Task: estimate the PBEsol result for InBN2 (space group P-4m2) ((110)-plane biaxial strain: +1%, cell clamped out of plane).
Answer: strain energy 2.882 meV/atom and ⟨σ∥⟩ (tension positive) 5.038 GPa

Q: What does PET-OMAD-S (machine-learned potential) give for Cu2Mg (space group Fd-3m)?
A: The bulk modulus B is 95 GPa.
Experimentally, it has a bulk modulus of 89.4 GPa (Voigt average from measured stiffnesses).

Q: What does PBEsol+DMFT at 600 K, paramagnetic give for VCrO3 (space group R-3) (double counting: following, kelvin: 600)?
A: The DMFT band gap in the paramagnetic phase is 0.9 eV and the maximum persistent local magnetic moment along one axis in the paramagnetic state (DMFT) is 2.9 μB.

Q: What does HSEsol give for Ba3SiTeS4 (space group Pnma)?
A: The average volume per atom is 28.4 Å^3/atom.

Task: estimate the r2SCANh result for MnCl (space group R-3m).
Answer: magnetic moment 0.00 μB per atom

Q: What does HSE06 give for trirutile Ta2ZnO6?
A: The calculated E_gap is 4.51 eV.
In experiments on Ta2ZnO6 (Pbcn), the band gap is 4.36 eV.

Q: What does LDA give for a 2D sheet of SnHfS2Se2 (space group Pm) (2-layer stack)?
A: The cleavage energy is 0.19 J m-2.

Task: estimate the r2SCAN+U+rVV10 result for CoTl2Cl4 (space group Pnma).
Answer: density 5.16 g/cm³ and energy relative to competing phases 21 meV/atom

Task: estimate the PBEsol result for Ti2ZrC3 (space group P-3m1).
Answer: ρ0 × λ (∥ c) 22.16 10⁻¹⁶ Ω m²

Q: What does r2SCAN give for TaBiSr2O6 (space group Cmc21)?
A: The ε∞ (r2SCAN) is 3.54.

Task: estimate the r2SCAN+U result for VBeSiO4 (space group Cmcm).
Answer: largest local moment 2.20 μB, magnetization 0.00 T and ferromagnetic stabilization energy relative to the lowest competing magnetic order -255 meV per magnetic atom

Task: estimate the PBEsol result for In2NP (space group R3m).
Answer: ΘD (elastic) 288.3 K

Q: What does DD-r2SCANH with spin-orbit coupling give for PbF2 (space group Fm-3m)?
A: The calculated E_gap is 6.87 eV.
As measured, it has a band gap of 5.0 eV (cubic).

Q: What does SevenNet-0 (machine-learned potential) give for beta-brass (CuZn) (space group Pm-3m) (+2% biaxial strain in the (111) plane) (remark: without LO-TO splitting)?
A: The highest Γ-point phonon frequency is 193 cm^-1.

Q: What does r2SCAN give for SrBa2F6 (space group P-62m)?
A: The formation enthalpy is -4.18 eV/atom.

Task: estimate the r2SCAN+U result for CoO2H (space group Cm).
Answer: calculated smallest direct band-gap energy Eg,dir 2.39 eV

Q: What does PBE+D3(BJ) give for Al2NP (space group P-6m2)?
A: The density is 2.136 g/cm³, the avg. NN distance rNN is 2.081 Å, the lattice constant a is 3.604 Å, the c-axis length is 6.838 Å and the average distance from the Al site to its 3 nearest neighbors is 2.081 Å.

Task: estimate the r2SCAN result for K2NaVO4 (space group P21/m).
Answer: average volume per atom 16.1 Å^3/atom

Task: estimate the r2SCAN, for the best-conducting or the mean polarisation result for Ba5Nb8O18 (space group P4/mmm) (remark: above a zero of ε1 at 1.55 eV that is too damped to count).
Answer: lowest plasmon energy for the most conductive or the average polarisation 13.53 eV

Task: estimate the r2SCAN+rVV10 result for PbZrCl2 (space group P-6m2).
Answer: formation enthalpy -1.38 eV/atom

Q: What does r2SCAN give for V2Cu4O9 (space group P1)?
A: The density is 4.55 g/cm³ and the atomisation energy per atom is 4.86 eV/atom.

Q: What does HSE06 give for CdYLiAs2 (space group P3m1)?
A: The calculated E_gap is 1.13 eV.

Task: estimate the PBEsol result for Ca3SbCl3 (space group Pm-3m).
Answer: calculated E_gap 1.65 eV

Q: What does r2SCAN give for the Bi2NiLa (1 0 1) surface (space group P4/nmm) (NM calculation)?
A: The WF is 4.19 eV.